DFT results

PET-OMAD-S (machine-learned potential) run on CuPt-ordered GaInAs₂ (space group No. 160) finished: G_VRH = 28.82 GPa, Hill Young's modulus EH = 74.03 GPa, elastic constant C11 = 100.3 GPa, elastic constant C12 = 37.44 GPa, elastic constant C13 = 31.39 GPa, elastic constant C33 = 113.9 GPa
LDA run on griceite (lithium fluoride) finished: G_VRH = 62.08 GPa, Hill Young's modulus EH = 150.6 GPa, elastic constant C11 = 161.2 GPa, elastic constant C12 = 50.50 GPa, elastic constant C44 = 67.02 GPa, Poisson's ratio νH in the Hill approximation = 0.213 [expt.: shear modulus = 48 GPa (cubic, 293 K, polycrystal average from single-crystal data), Young's modulus = 116 GPa (cubic, polycrystal, 293 K, isotropic average from single-crystal data), C11 = 112 GPa (rocksalt), C12 = 42 GPa (rock-salt, single crystal, 293 K), C44 = 62 GPa (single crystal), Poisson's ratio = 0.225]